{"compound": "Ni₁₁Ir", "space_group": "P3̄m1", "method": "r²SCAN", "conventional cell volume (Z = 1) [Å³]": 131.3}
{"compound": "BaCaCd₂O₄", "space_group": "P4/mmm", "method": "SevenNet-0 (machine-learned potential)", "unit-cell volume [Å³]": 131.9, "number of formula units Z": 1}
{"compound": "RbAuCl₃", "space_group": "C2/m", "method": "PBEsol", "unit cell volume [Å³]": 568.8, "number of formula units Z": 4}
{"compound": "In3AlP2Sb2", "space_group": "R3m", "method": "SevenNet-l3i5 (machine-learned potential)", "cell volume V (hexagonal axes, 24 atoms) [Å³]": 709.5}